tetragonal NaFeI₄ (I4̄, #82) by r²SCAN+U+rVV10 -> electron DOS mass m_de 15 m_0, effective conduction band density of states (300 K) 1.4e+21 cm⁻³, energy offset of the next same-spin conduction band 0.00 eV, hole effective mass 4.7 m_0, valence-band density-of-states effective mass 7.4 m_0, valence band effective density of states N_v at room temperature 5.1e+20 cm⁻³
triclinic C₉H₂₀O₄S₂ (P1̄, #2) by r²SCAN+rVV10 -> hole effective mass along the a axis 2.4 m_0, hole effective mass at 8° from the normal to the ac plane 12 m_0, hole mass 10° off the c-axis 21 m_0
P41212 Ti5Si4(001) on I4/mmm Ba2ZrO4(001) by r²SCAN+rVV10 (remark: this method failed a lab check: work of separation) -> work per unit area to separate the interface into two free surfaces 1.36 J m⁻²
trigonal CsCaLaBr₆ (P312, #149) by DFT-LDA (remark: doubtful: it relaxed to a cell whose proportions differ from the given one's by over 8%) -> ΔH_f -2.32 eV atom⁻¹